Computed values

When AgVOF4 (space group P21/c) is calculated with r2SCAN + SOC (remark: The holes are so heavy that they may hop rather than move in bands, which the calculation assumes), the intrinsic thermopower along the most conductive direction at 900 K is 835 μV/K and the undoped Seebeck coefficient along the second-best conducting direction at 900 K is 717 μV/K.
When Ba2BiInSe5 (space group Cmc21) is calculated with HSE06 + SOC, the intrinsic Seebeck coefficient along the a axis at 900 K is -468 μV/K, the undoped b-axis Seebeck coefficient at 900 K is -201 μV/K and the Seebeck tensor component Scc at 900 K without doping is 613 μV/K.